Computed values

We ran r2SCAN with HSE06's shift on a-Ge14Sb33Te53 (at.%) (remark: a learned potential made the glass) and found that its n (λ = 1550 nm) is 5.132. We ran r2SCAN with HSE06's shift on a-Ge8Sb26S66 (at.%) (remark: a learned potential made the glass) and found that its n (λ = 1550 nm) is 2.531.